Calculations on Y2Sc (space group R3m) with DFT-r2SCAN yield a Sc atomic magnetic moment μ(Sc) of 0.40 μ_B.
Calculations on PdIrVS4 (space group Imma) with DFT-r2SCAN yield a Pd atomic magnetic moment μ(Pd) of -0.10 μ_B, an Ir atomic magnetic moment μ(Ir) of 0.12 μ_B and a V atomic magnetic moment μ(V) of 1.58 μ_B.
Calculations on PbYb2AlF9 (space group P-1) with DFT-r2SCAN yield a Pb atomic magnetic moment μ(Pb) of -0.04 μ_B.
With DFT-r2SCAN, we obtain for ZrV6Sn4 (space group R-3m) a Zr atomic magnetic moment μ(Zr) of -0.03 μ_B.
With DFT-r2SCAN, we obtain for NbWMoCr (space group F-43m) a W atomic magnetic moment μ(W) of -0.03 μ_B and a Cr atomic magnetic moment μ(Cr) of 0.12 μ_B.
With DFT-r2SCAN, we obtain for Fe7Al2 (space group P-3m1) an Al atomic magnetic moment μ(Al) of -0.12 μ_B.
With r2SCAN+U, we obtain for Na3CeY2O6 (space group C2/m) a Ce atomic magnetic moment μ(Ce) of 0.93 μ_B.
With DFT-r2SCAN, we obtain for NbNi4Pd (space group F-43m) a Nb atomic magnetic moment μ(Nb) of -0.08 μ_B and a Ni atomic magnetic moment μ(Ni) of 0.27 μ_B.